First-principles data

Compound	Space group	lab value	Functional	Shear modulus [GPa]	Young's modulus [GPa]	Poisson ratio	Density [g/cm³]	Hydrostatic bulk modulus [GPa]	Universal anisotropy index
MnNbS4	C2/m	-	r²SCAN+rVV10	25.0	61.3	0.22	3.94	32.6	2.5
AgFe(SO4)2	C2/m	-	r²SCAN+U	24.9	63.7	0.28	3.86	33.3	3.0
Ta3AlN	Cmcm	-	r²SCAN	105	274	0.30	13.4	232	0.78
B2 HfPd	-	-	r²SCAN	28.5	80.9	0.42	13.1	163	1.2
ScZrIn2	P4/mmm	-	r²SCAN	49.6	125	0.26	6.88	85.0	0.50
CaAu2P4	Fddd	-	r²SCAN	14.5	39.9	0.38	6.13	50.1	4.2
Sr3Co2O7	I4/mmm	-	r²SCAN+U	72.8	184	0.27	5.52	131	0.05
MnInGaF6	P312	-	r²SCAN+U	11.3	30.7	0.37	3.94	32.9	1.3
Ca3MgAg	P21/m	-	r²SCAN	9.1	24.5	0.34	2.57	24.5	5.5
1T-TaSe2	P-3m1	density 8.569 g/cm³ (1T); TaSe2 (phase not stated): bulk modulus 44 GPa	r²SCAN+rVV10	30.5	74.3	0.22	8.49	37.0	3.4
C10H10Cl6N2O2U	P-1	-	r²SCAN+rVV10	4.5	12.2	0.35	2.43	12.9	5.6
Hf7SiO16	P-1	-	r²SCAN	79.0	204	0.29	9.44	148	1.4